First-principles data

At the LAK level, La₃Zr₂N₄ (space group P3̄m1) shows a unit cell volume of 161.0 Å³ and a number of atoms in the cell of 9.